First-principles data

* LaSc2Pd (P4/mmm): r2SCAN mean Bader basin volume (La) 34.4 Å³, mean Bader basin volume (Sc) 15.5 Å³, mean Bader basin volume (Pd) 30.0 Å³